Calculated properties

Q: What does GGA-PBEsol give for tetragonal La2Ru4ZnSn3 (No. 115)?
A: The formation energy is -0.26 eV per atom.

Q: What does r²SCAN give for monoclinic Pr4(SeO3)2(SeO4)F6 (No. 15) (remark: 4f levels left out)?
A: The computed least direct gap is 4.85 eV.